Calculations on K₃VO₄ (space group P2₁/m, monoclinic) with DFT-r2SCAN yield a conventional cell volume of 289.0 Å³ and a number of formula units Z of 2. With r2SCAN+U, we obtain for CuGaAlO4 (space group P4122) a conventional cell volume (28 atoms) of 273.0 Å³ and a volume per atom of 9.750 Å³.